When L12 MnPt3 (No. 221) (tetrahedral spin order) is calculated with PBEsol, the magnetic moment per atom is 0.00 μ_B/atom. In experiments on MnPt3 (Cu3Au type, Pm-3m), the saturation moment per atom is 1.03 μB (77 K).
When Sr2Rh2Al (C2/c) is calculated with r2SCAN, the average partial charge on strontium by Bader partitioning is 1.26 e, the average partial charge on rhodium by Bader partitioning is -1.92 e and the average partial charge on aluminum by Bader partitioning is 1.32 e.
When Cu2MoCl6 (No. 148) (+0.75% (0001) biaxial strain) is calculated with HSE06+D3(BJ), the magnetic moment per atom is 0.22 μ_B/atom.
We ran r2SCAN+rVV10 on CsDyCdTe3 (No. 63) (evaluated at temperature T = 300 K) and found that its κ_L,a is 1.6 W/mK, its lattice thermal conductivity along [010] is 0.46 W/mK and its κ_L,c is 1.1 W/mK.
We ran r2SCAN+U+rVV10 on MnSbF2 (No. 166) and found that its Mn 3d orbital occupancy per atom is 5.1, its barycentre of the filled part of the Mn 3d band referenced to the Fermi energy is -4.31 eV, its Sb 5s orbital occupancy per atom is 1.9, its barycentre of the filled part of the Sb 5s band referenced to the Fermi energy is -8.87 eV, its Sb 5p orbital occupancy per atom is 3.1 and its barycentre of the filled part of the Sb 5p band referenced to the Fermi energy is -2.40 eV.
When ScMoO2 (No. 11) (without spin polarization) is calculated with r2SCAN, the heat of formation is -2.60 eV/atom.
When Ta2NbCr (No. 123) is calculated with r2SCAN, the heat of formation is 0.08 eV/atom.
When BaAgBiTe3 (No. 11) is calculated with r2SCAN + spin-orbit coupling, the valence-band spin splitting is 0.00 meV, the valence-band spin-splitting constant is 0.00 eV Å, the conduction band spin-splitting energy is 0.00 meV and the spin-splitting parameter α of the conduction band is 0.00 eV Å.
When RbThReN4 (No. 11) is calculated with r2SCAN, the E_hull is 8 meV/atom, the cohesive energy of the solid is 5.67 eV/atom, the mass density is 6.52 g cm⁻³ and the SOC-corrected formation energy is -0.891 eV/atom.
We ran r2SCAN+rVV10 on YSe(100)/Sr2Sn(001) and found that its d_min (film–substrate) is 3.00 angstrom and its interfacial dipole shift is 0.13 eV.
We ran r2SCAN on Pd2Zn3In (No. 191) and found that its resistivity–mean free path product along the worst axis is 11.1 ×10⁻¹⁶ Ω m².
We ran HSE06 on ZnMnP2O7 (P21/c) and found that its theoretical VBM–CBM gap is 4.94 eV.
We ran HSE06 on InCr5Se8 (No. 8) and found that its theoretical smallest direct gap is 1.05 eV.
When orthorhombic YFeO3 is calculated with r2SCAN+U and HSE06, the static ε_r is 24.2.
We ran vdW-DF3-opt1 on NiAs-type TiSe (+2% (11-20) biaxial strain) (remark: doubtful) and found that its ⟨v_F⟩ is 2.392 10⁵ m/s.
When Na2NiHfO4 (C2/c) is calculated with r2SCAN+U, the magnetic moment per atom is 0.00 μ_B/atom.